{"compound": "Zr5S9Cl2", "space_group": "No. 12", "method": "r2SCAN", "unit-cell volume (Z = 2) [Å³]": 804.2, "volume per atom [Å³]": 25.13}